Simulation summary

InGe3N3 (No. 148) / DFT-r2SCAN / magnetic moment per atom: 0.00 μB/atom
LiUO3 (No. 167) / PBEsol+SOC / magnetic moment per atom: 0.15 μB/atom
SrPtAs2 (No. 14) / DFT-r2SCAN / magnetic moment per atom: 0.00 μB/atom
Zr3AlC (Pm-3m) / r²SCAN+rVV10 / magnetic moment per atom: 0.00 μB/atom